compound; space group; functional; remark; optical absorption edge at 1 μm⁻¹ (direct transitions only) [eV]; calculated absorption onset energy minus bandgap [eV]; optical absorption edge at 10 μm⁻¹ (direct transitions only) [eV]; optical absorption coefficient for vertical transitions at a wavelength of 589 nm [per μm]; ideal solar conversion efficiency of a 0.5 micron thick PV cell without phonon-assisted absorption [%]
monoclinic KFeBP2O8(OH); No. 14; r2SCAN+U shifted to the HSE06 gap; -; 4.23; 0.04; 4.46; 0.00; 0.0
orthorhombic Sm2SiO4Se; No. 57; r2SCAN shifted to the HSE06 gap; 4f levels left out; 3.76; 0.10; 3.91; 0.00; 0.4
triclinic CdGaCl4; No. 2; r2SCAN+rVV10 shifted to the HSE06 gap; -; 3.97; 0.28; 4.14; 0.00; 0.0
RaScF5; Cmcm; r2SCAN shifted to the HSE06 gap; -; 7.95; 0.27; 8.32; 0.00; 0.0
orthorhombic La3UO7; No. 63; r2SCAN+U shifted to the HSE06 gap; -; 4.42; 0.75; 5.63; 0.00; 0.2
triclinic C6H8FeN4O3; No. 2; r2SCAN+rVV10 shifted to the HSE06 gap; -; 3.25; 0.08; 3.34; 0.00; 2.4
monoclinic Sm2O3; No. 12; r2SCAN shifted to the HSE06 gap; 4f levels left out; 5.59; 0.32; 6.04; 0.00; 0.0
Mg2GaVO6; R3; r2SCAN shifted to the HSE06 gap; -; 3.67; 0.03; 4.03; 0.00; 0.6
monoclinic BaAgFeF7; No. 9; r2SCAN+U shifted to the HSE06 gap; -; 3.18; 0.06; 4.70; 0.00; 1.5
monoclinic TlBiW2O8; No. 15; r2SCAN shifted to the HSE06 gap; -; 3.87; 0.08; 4.50; 0.00; 0.1
CTAS (Ca3Al3TaSi2O14); -; r2SCAN shifted to the HSE06 gap; -; 6.52; 0.09; 6.52; 0.00; 0.0
monoclinic C5H6S4; No. 15; r2SCAN+rVV10 shifted to the HSE06 gap; -; 3.01; 0.03; 3.03; 0.00; 4.5
BaAl2Ti2O8; P-3; r2SCAN shifted to the HSE06 gap; -; 6.63; 0.07; 6.72; 0.00; 0.0
monoclinic Rb2TlInCl4; No. 10; r2SCAN+rVV10 shifted to the HSE06 gap; -; 4.03; 0.30; 4.50; 0.00; 0.1
monoclinic BiGaSnO5; No. 15; r2SCAN shifted to the HSE06 gap with spin–orbit coupling; -; 3.32; 0.55; 3.64; 0.00; 2.6
monoclinic TlIF4; No. 15; r2SCAN shifted to the HSE06 gap; -; 4.41; 0.14; 5.29; 0.00; 0.0
monoclinic Cs2Ca3F8; No. 12; r2SCAN shifted to the HSE06 gap; -; 8.26; 0.20; 9.84; 0.00; 0.0
tetragonal Ba2ZnF6; No. 139; r2SCAN shifted to the HSE06 gap; -; 8.16; 0.82; 8.49; 0.00; 0.0
monoclinic Ba2CuMoO6; No. 12; r2SCAN shifted to the HSE06 gap; -; 3.34; 0.07; 3.85; 0.00; 1.3
triclinic Cu3MgV4O14; No. 1; r2SCAN shifted to the HSE06 gap; -; 3.66; 0.17; 3.86; 0.00; 0.6
C18H28N2O9; C2; r2SCAN+rVV10 shifted to the HSE06 gap; -; 5.45; 0.09; 5.68; 0.00; 0.0
Ca6N3HBr2; P-3m1; r2SCAN shifted to the HSE06 gap; -; 3.44; 0.13; 3.71; 0.00; 1.7
Na5InS4; P21/m; r2SCAN shifted to the HSE06 gap; -; 3.14; 0.08; 3.94; 0.00; 3.2
monoclinic SiS2; No. 14; r2SCAN+rVV10 shifted to the HSE06 gap; -; 4.49; 0.21; 4.95; 0.00; 0.0